{"compound": "Au1 I4 O12 Rb1", "space_group": "No. 5", "method": "r2SCAN shifted to the HSE06 gap", "n(0)": 2.03, "electronic dielectric constant": 4.10, "index of refraction at 589 nm": 2.09, "zero-frequency electronic birefringence Δn(0)": 0.209, "birefringence (λ = 589 nm)": 0.240, "Abbe value": 20}
{"compound": "cubic HoTl(110)/cubic boron phosphide (110)", "method": "r2SCAN+rVV10", "remark": "this method failed a lab check: work of separation", "ideal work of separation [J/m^2]": 2.12}
{"compound": "beta-Si3N4", "space_group": "P63/m", "system": "Se substituting for Si, 1 in 12", "method": "DD-r2SCANH", "theoretical max. energy gap near EF [eV]": 3.143, "theoretical energy of the lowest unoccupied state relative to the highest occupied state [eV]": 3.143, "experimental value": "undoped Si3N4 (amorphous): band gap = 5.0 eV (298 K)"}
{"compound": "Ag1 Au1 Ba2 F2 O4 Sr2", "space_group": "No. 8", "system": "2 + 2 superlattice", "method": "HLE17", "me* [m_e]": 1.13}
{"compound": "In3 V4", "space_group": "No. 191", "method": "MACE-MPA-0 (machine-learned potential)", "remark": "not the ground state", "volume per atom [Å³ per atom]": 18}
{"compound": "MgCdSe2", "space_group": "P-4m2", "method": "r2SCAN+rVV10", "average Bader volume of Mg [Å³]": 6.8, "average Bader volume of Cd [Å³]": 22.0, "average Bader volume of Se [Å³]": 39.9}
{"compound": "Hf2Ga on AlN(10-10)", "method": "r2SCAN", "interfacial energy [J/m^2]": 1.61}
{"compound": "La2SiBC", "space_group": "P21/m", "method": "r2SCAN", "interband ε2 averaged over 800–2500 nm": 19}